orthorhombic Ir₂MgGd₂ [Immm]; r2SCAN meta-GGA; cell volume V: 212.0 Å³; number of atoms in the cell: 10
rhombohedral Sb₂Se₂S [R-3m]; r2SCAN+rVV10; unit cell volume (hexagonal axes, 15 atoms): 392.7 Å³
monoclinic CuMo₅ [C2/m]; HSE06 hybrid DFT; volume of the conventional unit cell (12 atoms): 181.0 Å³
MnCoIn [I4mm]; GGA-PBEsol; unit-cell volume: 86.90 Å³; number of formula units Z: 2